DFT results

Task: estimate the r2SCAN meta-GGA result for Ca2Pt2Ge (Fdd2).
Answer: formation energy -1.02 eV/atom